DFT results

With r2SCAN+rVV10, we obtain for FeSnSe3 in Cccm a calculated VBM–CBM gap of 0.00 eV. With PBE0-1/3, we obtain for ordered Mg0.25Hg0.75S0.5Se0.5 in R3m a calculated VBM–CBM gap of 1.66 eV. With hybrid DFT (HSE06), we obtain for Co2NiPt in Pmm2 a calculated VBM–CBM gap of 0.00 eV. Calculations on CsSrSmCl6 in P-31c with hybrid DFT (HSE06) (remark: 4f levels left out) yield a calculated VBM–CBM gap of 6.80 eV.